First-principles data

WCu₄ (I4/mmm) by r2SCAN (remark: without LO-TO splitting) -> highest-frequency Γ mode without LO–TO splitting 246 cm⁻¹
Hf₂Se₃ (C2/c) by PET-OMat-S (machine-learned potential) (remark: without LO-TO splitting) -> highest-frequency Γ mode without LO–TO splitting 221 cm⁻¹